{"compound": "ScNiAl", "space_group": "No. 189", "method": "DFT (r2SCAN)", "shear modulus [GPa]": 37, "Young's modulus [GPa]": 99}
{"compound": "LaMn₄Si₂", "space_group": "No. 136", "method": "DFT (r2SCAN)", "shear modulus [GPa]": 63, "Young's modulus [GPa]": 151}
{"compound": "Sn₂As", "space_group": "No. 164", "method": "r2SCAN+rVV10", "shear modulus [GPa]": 22, "Young's modulus [GPa]": 59}
{"compound": "Mn₅ON₄", "space_group": "No. 71", "method": "DFT (r2SCAN)", "shear modulus [GPa]": 102, "Young's modulus [GPa]": 256, "Poisson ratio": 0.26, "density [g/cm³]": 6.07, "hydrostatic bulk modulus [GPa]": 179, "universal anisotropy index": 0.25}